First-principles data

At the G0W0 from r2SCAN level, BaSn₃S₄ [P2₁/m] shows a calculated excess of the least direct gap over the band gap by G0W0, before the exciton of 0.00 eV.